Calculated properties

Calculations on Sr2ScWO6 (P-1) with r2SCAN+U shifted to the HSE06 gap yield a long-wavelength index of refraction of 2.19, an electronic dielectric constant of 4.79, a refractive index at a wavelength of 589 nm of 2.32, a long-wavelength Δn of 0.038, a Δn at 589 nm of 0.140 and an E_onset (direct absorption, α = 1/μm) of 2.47 eV.

Calculations on Li6CoF8 (Fm-3m) with r2SCAN+U shifted to the HSE06 gap yield a long-wavelength index of refraction of 1.42, an electronic dielectric constant of 2.02, a refractive index at a wavelength of 589 nm of 1.43, a V-number of 100, an E_onset (direct absorption, α = 1/μm) of 7.15 eV and a theoretical blueshift of the absorption onset from the bandgap of 2.12 eV.

With r2SCAN+U shifted to the HSE06 gap, we obtain for BaCrUO6 (C2) a long-wavelength index of refraction of 2.06, an electronic dielectric constant of 4.25, a refractive index at a wavelength of 589 nm of 2.16, a long-wavelength Δn of 0.251, a Δn at 589 nm of 0.316 and an E_onset (direct absorption, α = 1/μm) of 2.60 eV.

Calculations on TlAlSn2F8 (P-1) with r2SCAN shifted to the HSE06 gap yield a long-wavelength index of refraction of 1.75, an electronic dielectric constant of 3.05, a refractive index at a wavelength of 589 nm of 1.79, a long-wavelength Δn of 0.087, a Δn at 589 nm of 0.112 and a V-number of 24.

Calculations on Cu2MgI4 (P-42m) with r2SCAN+rVV10 shifted to the HSE06 gap yield a long-wavelength index of refraction of 2.10, an electronic dielectric constant of 4.42, a refractive index at a wavelength of 589 nm of 2.18, a long-wavelength Δn of 0.024, a Δn at 589 nm of 0.029 and a V-number of 19.

With r2SCAN+rVV10 shifted to the HSE06 gap, we obtain for BaLaAuSeS2 (Cmcm) a long-wavelength index of refraction of 2.56, an electronic dielectric constant of 6.56, a refractive index at a wavelength of 589 nm of 2.77, a long-wavelength Δn of 0.072, a Δn at 589 nm of 0.107 and an E_onset (direct absorption, α = 1/μm) of 2.60 eV.

With r2SCAN+rVV10 shifted to the HSE06 gap, we obtain for Fr2KSbBr6 (Fm-3m) a long-wavelength index of refraction of 1.91, an electronic dielectric constant of 3.65, a refractive index at a wavelength of 589 nm of 1.99, a V-number of 14, an E_onset (direct absorption, α = 1/μm) of 3.60 eV and a theoretical blueshift of the absorption onset from the bandgap of 0.00 eV.

Calculations on AgCuInF6 (C2/c) with r2SCAN shifted to the HSE06 gap yield a long-wavelength index of refraction of 1.55, an electronic dielectric constant of 2.41, a refractive index at a wavelength of 589 nm of 1.58, a long-wavelength Δn of 0.073, a Δn at 589 nm of 0.097 and a V-number of 20.

With r2SCAN shifted to the HSE06 gap, we obtain for CaAgP (F-43m) a long-wavelength index of refraction of 2.91, an electronic dielectric constant of 8.44, a refractive index at a wavelength of 589 nm of 3.20, an E_onset (direct absorption, α = 1/μm) of 1.39 eV, a theoretical blueshift of the absorption onset from the bandgap of 0.03 eV and an E_onset (direct absorption, α = 10/μm) of 3.02 eV.

Calculations on AgAl3As2Te2 (P-4m2) with r2SCAN+rVV10 shifted to the HSE06 gap yield a long-wavelength index of refraction of 2.79, an electronic dielectric constant of 7.80, a refractive index at a wavelength of 589 nm of 3.12, a long-wavelength Δn of 0.075, a Δn at 589 nm of 0.055 and an E_onset (direct absorption, α = 1/μm) of 2.03 eV.

Calculations on edenharterite TlPbAs3S6 with r2SCAN shifted to the HSE06 gap yield a long-wavelength index of refraction of 2.80, an electronic dielectric constant of 7.82, a refractive index at a wavelength of 589 nm of 3.12, a long-wavelength Δn of 0.199, a Δn at 589 nm of 0.274 and an E_onset (direct absorption, α = 1/μm) of 2.50 eV.

Calculations on BaMnRhO6 (P312) with r2SCAN shifted to the HSE06 gap yield a long-wavelength index of refraction of 2.86, an electronic dielectric constant of 8.19, a refractive index at a wavelength of 589 nm of 2.77, a long-wavelength Δn of 0.444, a Δn at 589 nm of 0.333 and an E_onset (direct absorption, α = 1/μm) of 1.24 eV.

Calculations on UTiO5 (C2/c) with r2SCAN shifted to the HSE06 gap yield a long-wavelength index of refraction of 2.32, an electronic dielectric constant of 5.38, a refractive index at a wavelength of 589 nm of 2.43, a long-wavelength Δn of 0.072, a Δn at 589 nm of 0.132 and a V-number of 15.

Calculations on C16H17NO6 (P-1) with r2SCAN+rVV10 shifted to the HSE06 gap yield a long-wavelength index of refraction of 1.70, an electronic dielectric constant of 2.88, a refractive index at a wavelength of 589 nm of 1.74, a long-wavelength Δn of 0.190, a Δn at 589 nm of 0.218 and a V-number of 22.

With r2SCAN+rVV10 shifted to the HSE06 gap, we obtain for C18H17ClN2O2 (P-1) a long-wavelength index of refraction of 1.95, an electronic dielectric constant of 3.79, a refractive index at a wavelength of 589 nm of 2.17, a long-wavelength Δn of 0.818, a Δn at 589 nm of 1.239 and an E_onset (direct absorption, α = 1/μm) of 2.60 eV.

With r2SCAN shifted to the HSE06 gap, we obtain for KAg2CuSe2 (C2/m) a long-wavelength index of refraction of 2.88, an electronic dielectric constant of 8.29, a refractive index at a wavelength of 589 nm of 2.84, a long-wavelength Δn of 0.462, a Δn at 589 nm of 0.292 and an E_onset (direct absorption, α = 1/μm) of 0.75 eV.